Computed values

Within HSE06 hybrid DFT, SiO2/Si(001):S_Si, interface site, abrupt model (1.69×10¹⁴ cm⁻²) (remark: another sort of site lies lower; energies inside the oxide are probably several eV too high; a lone dopant may differ; an idealized interface; this method failed its lab check) is found to have an energy relative to the main interface site (in place of Si, in the interior of Si) of 1.16 eV, an energy relative to the main interface site (in place of Si, in the second atomic layer of Si) of 0.00 eV, an energy relative to the main interface site (in place of O, in the interface) of -1.26 eV and an energy relative to the main interface site (in place of Si, in the interior of SiO2) of 7.74 eV.

Within r2SCAN meta-GGA, C in place of Si at the interface of CoSi2(110) on Si(110) (1.59×10¹⁴ per cm²) (remark: another sort of site lies lower; the contact is strongly strained; a lone dopant may differ; an idealized interface; this method failed its lab check) is found to have an energy relative to the main interface site (in place of Si, in the interior of Si) of 0.21 eV, an energy relative to the main interface site (in place of Si, in the fifth atomic layer of Si) of 0.19 eV, an energy relative to the main interface site (in place of Si, in the third atomic layer of Si) of 0.14 eV, an energy relative to the main interface site (in place of Si, in the second atomic layer of Si) of 0.00 eV, an energy relative to the main interface site (in place of Si, in the first atomic layer of Si) of 0.25 eV and an energy relative to the main interface site (as an interstitial, in the interface) of -0.12 eV.